First-principles data

## monoclinic LiNb(AsO₄)₂ in C2/m, monoclinic
r2SCAN+rVV10 results
unit cell volume: 297.6 Å³
number of atoms in the cell: 24